r2SCAN+rVV10 gives orthorhombic CdHg$_2$S$_4$Zn (space group Pmn2$_1$) a volume of the conventional unit cell of 379.4 Å³ and a number of formula units Z of 2.

r2SCAN+rVV10 gives rhombohedral As$_2$CdSn$_2$ (space group R$\bar{3}$m) a unit-cell volume (hexagonal axes, 15 atoms) of 363.6 Å³ and a volume per atom of 24.24 Å³.